First-principles data

* platinum telluride Pt₂Te₃ (R3̄m): DFT (PBE) cell volume (hexagonal axes) 749.4 Å³, number of atoms in the cell 30
* CsCl-type IrAl: PET-MAD (a learned potential that was trained on r²SCAN), at its own relaxed structure and not DFT's volume of the unit cell (Z = 1) 26.94 Å³
* lead zinc sulfide Pb₃ZnS₄ (R3̄m): DFT (r2SCAN) cell volume (hexagonal axes) 570.6 Å³, number of formula units Z 3
* barium zirconium nitride Ba₄ZrN₄ (P1̄): DFT (r2SCAN) volume of the unit cell (18 atoms) 406.3 Å³, volume per atom 22.57 Å³